DFT results

| compound | theory | interfacial energy per unit area (γ_int) [J/m2] |
|---|---|---|
| ScAs on AlGaN2(10-10) | r2SCAN | 0.84 |
| Bi contact on CdZnTe2(110) | r2SCAN | 0.46 |
| ZrMo2 on AlP(001) | r2SCAN | 0.31 |
| IrO2 contact on CdSe(0001) | r2SCAN | 0.12 |
| TaB contact on diamond(100) | r2SCAN | 4.60 |
| LaRh3 on CdS(0001) | r2SCAN | -0.70 |
| PdSn3 contact on Si(100) | r2SCAN | 0.58 |
| WSi2 contact on CdSe(000-1) | r2SCAN | 1.88 |